Be₂ZnSe₃ (space group Cc, monoclinic)
functional: r2SCAN
remark: signs depend on the cell's orientation
electro-optic tensor element r33: -0.60 pm/V
electro-optic tensor element r21: -0.50 pm/V
electro-optic tensor element r62: -0.45 pm/V
electro-optic tensor element r11: 0.44 pm/V
electro-optic tensor element r51: 0.36 pm/V
electro-optic tensor element r23: 0.32 pm/V

RuLiO₂(301) slab (space group Pnnm, orthorhombic), terminated by a half-occupied layer of RuLiO2, with RuLiO2 beneath
functional: r2SCAN
scalar surface stress ½ Tr f (positive if tensile): -0.3 N/m